Calculated properties

r2SCAN meta-GGA gives ordered Mg$_{1.5}$Zn$_{4.5}$Ga (Immm, no. 71) a nearest neighbours (Zn–Zn) of 2.48 Å, a nearest neighbours (Zn–Ga) of 2.57 Å and a nearest neighbours (Mg–Zn) of 2.82 Å.
r2SCAN meta-GGA predicts that Hf$_{10}$CrSb$_5$ (I422, no. 97) has a nearest neighbours (Cr–Sb) of 2.79 Å, a nearest neighbours (Hf–Hf) of 2.79 Å, a nearest neighbours (Hf–Cr) of 2.87 Å and a nearest neighbours (Hf–Sb) of 2.90 Å.
r2SCAN meta-GGA predicts that Ba$_7$Sn(BO$_3$)$_6$ (R-3, no. 148) has a nearest neighbours (B–O) of 1.37 Å, a nearest neighbours (Sn–O) of 2.07 Å and a nearest neighbours (Ba–O) of 2.64 Å.
r2SCAN meta-GGA predicts that Ba2GdZrO6 (C2/m, no. 12) has a nearest neighbours (Zr–O) of 2.10 Å, a nearest neighbours (Gd–O) of 2.25 Å and a nearest neighbours (Ba–O) of 2.71 Å.
r2SCAN meta-GGA predicts that DyRh3C (Pm-3m) has a nearest neighbours (Rh–C) of 2.07 Å and a nearest neighbours (Dy–Rh) of 2.93 Å.
r2SCAN+rVV10 gives KPb$_2$ScCl$_8$ (P2/m, no. 10) a nearest neighbours (Sc–Cl) of 2.49 Å, a nearest neighbours (Pb–Cl) of 2.79 Å and a nearest neighbours (K–Cl) of 2.99 Å.
r2SCAN+U predicts that Ca$_2$FeTa$_2$O$_8$ (C2/c, no. 15) has a nearest neighbours (Ta–O) of 1.87 Å, a nearest neighbours (Fe–O) of 2.03 Å and a nearest neighbours (Ca–O) of 2.21 Å.
r2SCAN meta-GGA predicts that Ti3P-type Ta$_3$Si has a nearest neighbours (Ta–Si) of 2.57 Å.
r2SCAN meta-GGA predicts that Sr$_2$NiCu$_3$ (Fmmm, no. 69) has a nearest neighbours (Ni–Cu) of 2.37 Å and a nearest neighbours (Sr–Cu) of 3.20 Å.
r2SCAN meta-GGA predicts that Li$_2$ThGeSe$_4$ (P2/m, no. 10) has a nearest neighbours (Li–Se) of 2.82 Å, a nearest neighbours (Ge–Se) of 2.84 Å and a nearest neighbours (Th–Se) of 2.87 Å.
r2SCAN+U gives YMnFeO$_5$ (Pbam, no. 55) a nearest neighbours (Fe–O) of 1.88 Å, a nearest neighbours (Mn–O) of 1.89 Å and a nearest neighbours (Y–O) of 2.30 Å.
r2SCAN+rVV10 gives GaSn$_2$Bi (P4/mmm, no. 123) a nearest neighbours (Ga–Bi) of 3.28 Å and a nearest neighbours (Sn–Sn) of 3.28 Å.
r2SCAN+rVV10 predicts that TiSiTe3 (R-3) has a nearest neighbours (Si–Si) of 2.28 Å, a nearest neighbours (Si–Te) of 2.51 Å and a nearest neighbours (Ti–Te) of 2.86 Å.
r2SCAN meta-GGA predicts that TiW$_4$Si$_{10}$ (I4/mmm, no. 139) has a nearest neighbours (Si–Si) of 2.59 Å, a nearest neighbours (W–Si) of 2.60 Å and a nearest neighbours (Ti–Si) of 2.65 Å.
r2SCAN+rVV10 gives C$_{13}$H$_{16}$N$_2$S (P-1, no. 2) a nearest neighbours (H–N) of 1.02 Å, a nearest neighbours (C–H) of 1.08 Å, a nearest neighbours (C–N) of 1.33 Å, a nearest neighbours (C–C) of 1.34 Å and a nearest neighbours (C–S) of 1.69 Å.
r2SCAN+rVV10 gives CuInHfTe$_2$Se (Cmcm, no. 63) a nearest neighbours (Cu–Se) of 2.43 Å, a nearest neighbours (Cu–Te) of 2.57 Å, a nearest neighbours (Hf–Se) of 2.72 Å and a nearest neighbours (In–Se) of 3.20 Å.
r2SCAN meta-GGA gives Cu$_8$Ga$_3$ (C2/m, no. 12) a nearest neighbours (Cu–Ga) of 2.55 Å.
r2SCAN meta-GGA predicts that CaLa4Au5 (P4/mmm) has a nearest neighbours (La–Au) of 3.21 Å and a nearest neighbours (Ca–Au) of 3.22 Å.
r2SCAN meta-GGA predicts that Ga$_2$AlSn (R-3m, no. 166) has a nearest neighbours (Ga–Al) of 2.73 Å and a nearest neighbours (Ga–Sn) of 2.79 Å.
r2SCAN meta-GGA predicts that MgPd4Ga2 (Cc) has a nearest neighbours (Pd–Ga) of 2.47 Å and a nearest neighbours (Mg–Pd) of 2.63 Å.
r2SCAN meta-GGA gives NaMg$_2$NpO$_6$ (R3, no. 146) a nearest neighbours (Np–O) of 2.00 Å, a nearest neighbours (Mg–O) of 2.04 Å and a nearest neighbours (Na–O) of 2.27 Å.
r2SCAN meta-GGA gives V5Cr4Al (P4/mmm) a nearest neighbours (V–Cr) of 2.48 Å and a nearest neighbours (V–Al) of 2.68 Å.
r2SCAN meta-GGA predicts that Ca3Ga (P42/n) has a nearest neighbours (Ca–Ga) of 3.17 Å.
r2SCAN+U gives VSb$_2$F$_8$ (C2/c, no. 15) a nearest neighbours (Sb–F) of 1.89 Å and a nearest neighbours (V–F) of 2.07 Å.